SnZr2 (P4/nmm), Ga dopant on a Sn site, 1-in-8 replacement by PBEsol => near-Fermi-level density of states (DOS, window half-width ≈ 0.4 eV) 0.806 states/eV per atom
Y2Hf4C3N3 (P2/m), 1 + 1 superlattice by revTPSS => near-Fermi-level density of states (DOS, window half-width ≈ 0.4 eV) 0.165 states/eV per atom
Y4SbBi3 (P2/c), Te dopant on a Bi site (site 3 of 3), 16.7% Te-doped by r²SCAN => near-Fermi-level density of states (DOS, window half-width ≈ 0.4 eV) 0.200 states/eV per atom
SrAg2Zn (R3m) by r²SCAN => near-Fermi-level density of states (DOS, window half-width ≈ 0.4 eV) 0.410 states/eV per atom
InZr3B (Pm-3m), neutral Zr vacancy, simulation box of 35 atoms by PBEsol => near-Fermi-level density of states (DOS, window half-width ≈ 0.4 eV) 0.610 states/eV per atom
PdAuSn4 (P4/mmm), Cd substituting for Sn, 25% Cd by OFR2 => near-Fermi-level density of states (DOS, window half-width ≈ 0.4 eV) 0.359 states/eV per atom
NiCoPt2Pd2 (P4mm), 1:1 superlattice by LDA (VWN) => near-Fermi-level density of states (DOS, window half-width ≈ 0.4 eV) 1.315 states/eV per atom, spin polarization near EF -40.29 %, max. atomic spin moment ms 2.013 μ_B
CrTi2CN2 (Fmm2), P = 8 GPa by OFR2 => near-Fermi-level density of states (DOS, window half-width ≈ 0.4 eV) 0.279 states/eV per atom, max. atomic spin moment ms 2.258 μ_B
PdZrMg (P31m), neutral Pd vacancy (9-fold site), simulation box of 27 atoms by r²SCAN+D3(BJ)+SOC (remark: doubtful: the average over energy may be far from the value at the Fermi level itself, and can even change the other way) => near-Fermi-level density of states (DOS, window half-width ≈ 0.4 eV) 0.812 states/eV per atom
Zr3PdNiCuAl3 (P-6), neutral Zr interstitial, 27-atom cell by HISS => near-Fermi-level density of states (DOS, window half-width ≈ 0.4 eV) 0.379 states/eV per atom
NdPt2 (Fd-3m) by LDA => near-Fermi-level density of states (DOS, window half-width ≈ 0.4 eV) 3.191 states/eV per atom, spin polarization near EF 83.53 %, max. atomic spin moment ms 3.271 μ_B
Cu3Ni3Co4 (P3m1), Al dopant on a Co site (site 3 of 4), 8.33% Al-doped by r²SCAN => near-Fermi-level density of states (DOS, window half-width ≈ 0.4 eV) 0.844 states/eV per atom, spin polarization near EF -63.29 %, total magnetization of the cell 24.77 μ_B, max. atomic spin moment ms 1.916 μ_B
Sr2Mg3Ag2 (C2/m) by r²SCAN+rVV10 => near-Fermi-level density of states (DOS, window half-width ≈ 0.4 eV) 0.510 states/eV per atom
Co3Rh3WTi (P-4m2), neutral antisite W on the Co sublattice (next to 2 Co, 6 Rh, 2 Ti and 2 W), simulation box of 32 atoms by HSE06 => near-Fermi-level density of states (DOS, window half-width ≈ 0.4 eV) 0.385 states/eV per atom
MoNbTa (I4/mmm) by PBEsol => near-Fermi-level density of states (DOS, window half-width ≈ 0.4 eV) 0.919 states/eV per atom, shear modulus (VRH average) 72.97 GPa, E_VRH 197.1 GPa, highest Gamma-point phonon wavenumber of the calculated cell 246.3 cm-1, ΔH_mix relative to TaMo2 (P4/mmm) and TaNb2 (P4/mmm) 11.21 meV atom⁻¹, Voigt-Reuss-Hill Poisson ratio ν_VRH 0.351
delta-WN (P-6m2), Se dopant on a N site, 1-in-18 replacement by r²SCAN => near-Fermi-level density of states (DOS, window half-width ≈ 0.4 eV) 0.478 states/eV per atom
Cs5KAs2 (P-6m2) by LDA => near-Fermi-level density of states (DOS, window half-width ≈ 0.4 eV) 0.522 states/eV per atom
Pt4SrGe2 (P42/mnm) by PBEsol => near-Fermi-level density of states (DOS, window half-width ≈ 0.4 eV) 0.417 states/eV per atom
ordered Zr3ZnAl0.5In1.5 (I4mm), at the lattice parameters of Ti6Zn2AlIn3 by HSE06 => near-Fermi-level density of states (DOS, window half-width ≈ 0.4 eV) 0.474 states/eV per atom
Zr8CuRuRh2 (I4/mmm) by HSE06 => near-Fermi-level density of states (DOS, window half-width ≈ 0.4 eV) 0.554 states/eV per atom
ordered Hf0.5Zr0.5C (P63/mmc) by r²SCAN => near-Fermi-level density of states (DOS, window half-width ≈ 0.4 eV) 0.164 states/eV per atom
MgRhIn2 (Cmcm), neutral In vacancy, 24-atom cell by r²SCAN => near-Fermi-level density of states (DOS, window half-width ≈ 0.4 eV) 0.366 states/eV per atom
Al6Ni2CoRu3 (Amm2), Ag dopant on a Ru site (next to 8 Al, 2 Co, 1 Ni and 3 Ru), 1-in-6 replacement by HSE06 => near-Fermi-level density of states (DOS, window half-width ≈ 0.4 eV) 0.203 states/eV per atom
Ga3Al3N4P2 (P3m1) by revTPSS => near-Fermi-level density of states (DOS, window half-width ≈ 0.4 eV) 0.062 states/eV per atom
In6Ni2CuPd3 (R-3), at the lattice parameters of Pd3CuAu2In6 by PBEsol => near-Fermi-level density of states (DOS, window half-width ≈ 0.4 eV) 0.457 states/eV per atom
ZnK3F6 (I4/m), neutral native F interstitial, simulation box of 30 atoms by LDA => near-Fermi-level density of states (DOS, window half-width ≈ 0.4 eV) 0.658 states/eV per atom
ordered TaSnS3.5Se0.5 (P3m1), neutral antisite S on the Sn sublattice (site 2 of 2), simulation box of 48 atoms by HSEsol => near-Fermi-level density of states (DOS, window half-width ≈ 0.4 eV) 0.243 states/eV per atom
ZnPdLa2As2O2 (P-4m2), neutral O vacancy (site 2 of 2), simulation box of 32 atoms by PBEsol => near-Fermi-level density of states (DOS, window half-width ≈ 0.4 eV) 0.380 states/eV per atom
WNb3CN3 (P3m1), O dopant on a N site (site 1 of 3), 1-in-12 replacement by HSE06 => near-Fermi-level density of states (DOS, window half-width ≈ 0.4 eV) 0.064 states/eV per atom
SnAg3Se3 (R-3), neutral antisite Sn on the Ag sublattice, simulation box of 28 atoms by vdW-DF => near-Fermi-level density of states (DOS, window half-width ≈ 0.4 eV) 0.213 states/eV per atom
Fe2NiGa (P4/mmm) by PBEsol => near-Fermi-level density of states (DOS, window half-width ≈ 0.4 eV) 0.789 states/eV per atom, spin polarization near EF -41.79 %, shear modulus (VRH average) 54.97 GPa, E_VRH 150.4 GPa, elastic stiffness coefficient c11 213.9 GPa, elastic stiffness coefficient c12 203.1 GPa
CuAg2BaF8 (I-4) by HSE06 => near-Fermi-level density of states (DOS, window half-width ≈ 0.4 eV) 0.012 states/eV per atom, max. atomic spin moment ms 0.817 μ_B